{"formula": "Zr2WO4(PO4)2", "sg": "Pbcn", "case": "F on O's site, site 8d at 0.03 0.17 0.42", "xc": "r2SCAN with HSE06 band edges", "remark": "further charges may be stable", "trap level Et − Ev (+/0) [eV]": 3.88, "trap depth Ec − Et (+/0) [eV]": 1.39}
{"formula": "BiMg₂O₂(PO₄)", "sg": "Pnma", "case": "substitutional Ho impurity at the Bi site, growth conditions most conducive to defect formation", "xc": "r2SCAN with HSE06 band edges", "E_form at the VBM (q = +2) [eV]": 0.29, "E_form at the VBM (q = +1) [eV]": 0.36, "E_form at the VBM (q = 0) [eV]": 1.39}
{"formula": "Pd₄Au₄Zn", "sg": "I4/mmm", "xc": "r²SCAN", "calculated band gap including spin-orbit coupling [eV]": 0.00}
{"formula": "Cs2CrBr2Cl2", "sg": "Cmce", "xc": "r2SCAN+U+rVV10", "hole effective density of states (Nv) at 300 K [cm^-3]": 3.5e+20, "splitting between the top valence band and the next same-spin band [eV]": 0.05, "magnitude of the VBM offset between spin channels [eV]": 1.83}